Bi2InSbS2Te4 (No. 6) / LDA / unit cell volume 289.8 Å³ / number of formula units Z 1
TaV3O10 (No. 75) / r2SCAN / unit cell volume (14 atoms) 175.7 Å³
ordered Mg0.5Zn0.5GeAs2 (No. 7) / PBEsol / unit cell volume 376.0 Å³ / number of atoms in the cell 16
TiVO3 (No. 161) / SevenNet-0 (machine-learned potential) / unit cell volume (hexagonal axes, Z = 6) 325.9 Å³
CsAt (No. 221) / r2SCAN / unit cell volume 105.2 Å³ / number of formula units Z 1
GdBiFe2O6 (Pmn21) / HSE06 / unit cell volume (20 atoms) 234.0 Å³
Ga6Al2N7P (No. 8) / PET-OMat-S (machine-learned potential) / unit cell volume (Z = 2) 397.6 Å³
Pb2SnS3 (No. 164) / MACE-MPA-0 (machine-learned potential) / unit cell volume 158.9 Å³ / number of atoms in the cell 6 / volume per atom 26.49 Å³
LaBr2 (No. 139) / r2SCAN+rVV10 / unit cell volume 175.2 Å³ / number of formula units Z 2 / volume per atom 29.20 Å³
C2H3KS3 (P21/c) / r2SCAN+rVV10 / unit cell volume 626.0 Å³ / number of atoms in the cell 36
fluorite-type CoSi2 (Fm-3m) / GAM / unit cell volume (Z = 4) 146.1 Å³
TiWPtSi3 (No. 38) / PBEsol / unit cell volume 171.1 Å³ / number of atoms in the cell 12
PdNi2AsTe (No. 11) / SG4 / unit cell volume 160.5 Å³ / number of formula units Z 2 / volume per atom 16.05 Å³
PdPt3Zn4 (P4/mmm) / WC / unit cell volume 111.4 Å³ / number of atoms in the cell 8
CaSnF6 (No. 225) / PET-OMat-S (machine-learned potential) / unit cell volume (32 atoms) 620.9 Å³
Sn2GeSi (No. 8) / revPBE / unit cell volume 192.8 Å³ / number of formula units Z 2